Compound & Space group & Theory & Result \\
\hline
Al2HfS5 & Cmc21 & r2SCAN+rVV10 & unit cell volume 703.7 Å³; number of atoms in the cell 32 \\
Sc$_{2}$CuPdAl$_{2}$ & C2/m & DFT (PBEsol) & cell volume (Z = 2) 196.2 Å³ \\